Calculated properties

Ba5In4Te4S7 (Imm2)
functional: r²SCAN
formation energy: -1.6 eV atom⁻¹

triiron boride (Fe3B) (P42/n)
functional: r²SCAN
formation energy: -0.2 eV atom⁻¹

GaHfMoO6 (P42nm)
functional: r2SCAN+U
formation energy: -2.6 eV atom⁻¹

Zr6Bi2P (P-62m)
functional: r²SCAN
formation energy: -0.7 eV atom⁻¹

NaCrVO5 (C2/c)
functional: r2SCAN+U
formation energy: -2.2 eV atom⁻¹

Hg3PbTe4 (Pm-3m)
functional: MS2
formation energy: -0.1 eV atom⁻¹

HfTiPd2Ni2Al2 (P-4m2), 1:1 superlattice
functional: MACE-MPA-0 (machine-learned potential)
formation energy: -0.7 eV atom⁻¹

RbNbO(AsO4)Cl (P4/nmm)
functional: r²SCAN
formation energy: -2.1 eV atom⁻¹

ZrRhPdSn (F-43m)
functional: r²SCAN
formation energy: -0.8 eV atom⁻¹

La5SnSe4 (I4/m)
functional: r2SCAN+rVV10
formation energy: -2.0 eV atom⁻¹

Ba5C2F2 (C2/m)
functional: r²SCAN
formation energy: -1.4 eV atom⁻¹

Sc5BiSe4 (Immm)
functional: PBEsol
formation energy: -1.5 eV atom⁻¹